First-principles data

Task: estimate the rVV10 result for monoclinic BaSrGe4P4 in P2/m.
Answer: conventional cell volume 242.1 Å³, number of formula units Z 1 and volume per atom 24.21 Å³

Q: What does r2SCAN+D3 give for LiLuO2 in I41/amd?
A: The volume of the conventional unit cell (Z = 4) is 186.1 Å³.

Q: What does r2SCAN give for monoclinic In8SiGe3O4 in C2?
A: The volume of the unit cell is 692.7 Å³ and the number of formula units Z is 2.

Task: estimate the r2SCAN result for Na2Tl in P-3m1.
Answer: unit-cell volume 84.42 Å³, number of atoms in the cell 3 and volume per atom 28.14 Å³

Task: estimate the r2SCAN result for Ti3TaC4 in Pm-3m.
Answer: unit cell volume 83.20 Å³ and number of formula units Z 1

Task: estimate the PBEsol result for rhombohedral Ga3ScO6 in R3.
Answer: volume of the unit cell (hexagonal axes) 305.9 Å³, number of atoms in the cell 30 and volume per atom 10.20 Å³

Task: estimate the PET-OMAD-S (machine-learned potential) result for tetragonal TaWC2 in P4/mmm.
Answer: unit cell volume (Z = 1) 42.42 Å³ and volume per atom 10.61 Å³

Task: estimate the r2SCAN result for tetragonal LuNbSi in P4/nmm.
Answer: volume of the conventional unit cell 118.2 Å³, number of formula units Z 2 and volume per atom 19.70 Å³